Simulation summary

PdSe2O5 (#15) by r2SCAN with spin–orbit coupling (remark: The undoped crystal's own electrons and holes change the coefficient by 10 μV/K or more up to 10¹⁸ per cm³ at 900 K, and the second set's often at heavier doping and lower temperature too. Those values hang on the gap, and on giving electrons and holes the same relaxation time. r2SCAN usually makes a gap too narrow. HSE06 gives these bands a gap of 2.84 eV) → undoped Seebeck coefficient (600 K) -99 μV/K, undoped Seebeck coefficient (900 K) -95 μV/K
Au3Zn2Al (#65) by PBEsol+D3(BJ) → density of states within about 0.2 eV of the Fermi level 0.221 states/eV per atom